r²SCAN+rVV10 gives BaCu6As2 [#123] a net moment of 0.00 μB per formula unit.

r²SCAN+U gives La2CoVO6 [#14] a magnetic moment of 0.00 μB per formula unit.

HSE06+D3(BJ) gives 2H-VSe2 (remark: other calculations of this phase find no net moment) a total spin moment per formula unit of 1.00 μB.

r2SCAN predicts that In7AlO12 [I41/acd] has a net magnetic moment per formula unit of 0.00 μB.

PBE gives Pd3Ga [#140] a total magnetic moment of 0.00 μB/formula unit.

HSE06 predicts that GdZnPO [R-3m] has a total spin moment of 0.00 μB per formula unit.

r²SCAN+rVV10 predicts that ZrTeSe [#164] has a magnetic moment of 0.00 μB per formula unit.

r2SCAN predicts that LaTaC2 [#129] has a net moment of 0.00 μB/formula unit.

HISS gives FeCo2Ni [#99] (remark: another spin order may be lower) a total spin moment per formula unit of 7.40 μB.

r2SCAN gives TaSbO4F2 [#5] a net moment per formula unit of 0.00 μB.

HSE06 gives NaAgTa2N4 [#164] a net magnetic moment of 0.00 μB/formula unit.

r²SCAN+U+rVV10 predicts that BaSr2NiO4 [Immm] has a magnetic moment of 0.00 μB per formula unit.

r2SCAN predicts that BaLa3O3 [#156] (remark: the magnetic order is undecided) has a total magnetic moment of 0.71 μB per formula unit.

r2SCAN gives Ca2Bi2TiTa2O12 [#1] a total spin moment per formula unit of 0.00 μB.

PBE gives Rb2Zn3S4 [Ibam] a magnetic moment of 0.00 μB/formula unit.

r²SCAN+D3 predicts that BaMn2Sb2 [#139] (remark: D3 may have made this false; in its own antiferromagnetic order) has a total magnetic moment of 0.00 μB per formula unit.

vdW-DF3-opt2 predicts that CeIn3 [Pm-3m] (remark: in its own antiferromagnetic order) has a net moment per formula unit of 0.00 μB.

SOGGA11 predicts that Ti8V3CrIr4 [#221] has a magnetic moment of 0.00 μB per formula unit.

r²SCAN+rVV10 predicts that Cs3KV2O6F2 [#164] has a magnetic moment of 0.00 μB per formula unit.

WC gives NiRhPdGa [F-43m] a total magnetic moment per formula unit of 0.75 μB.

r²SCAN+U+rVV10 gives Cs2LiNiCl6 [P-3m1] a net magnetic moment per formula unit of 1.0 μB.

rev-vdW-DF2 gives VPt2S3Se3 [#8] (remark: another spin order may be lower) a total spin moment of 0.87 μB/formula unit.

r2SCAN gives Fe3NiSi4 [#146] a magnetic moment per formula unit of 2.13 μB.

r²SCAN+rVV10 predicts that Pb2InGaTe5 [#139] has a net moment of 0.00 μB per formula unit.

WC gives CaCoNiAs2 [I-4m2] a total magnetic moment of 0.82 μB/formula unit.

r2SCAN predicts that PbMgO3 [#161] has a magnetic moment of 0.00 μB/formula unit.

r2SCAN predicts that Mg3N2 [#194] has a net magnetic moment per formula unit of 0.00 μB.

r2SCAN predicts that Na2CrMoS4 [#10] has a total spin moment of 0.00 μB per formula unit.

r2SCAN predicts that Y2Fe2Sn2C [C2/m] has a total spin moment of 0.00 μB per formula unit.

r²SCAN+rVV10 predicts that Zn2GaSe3I [#1] has a magnetic moment of 0.00 μB/formula unit.

r2SCAN gives RbKTc2Cl6 [Fm-3m] a total spin moment of 0.00 μB per formula unit.

r2SCAN predicts that Ca4Mn3Zn [Pmm2] (remark: another spin order may be lower) has a net magnetic moment of 11.80 μB per formula unit.